First-principles data

With r2SCAN+U, we obtain for monoclinic CrF₄In in C2/c, no. 15 a mean spins with what they induce (Cr) of 3 μB.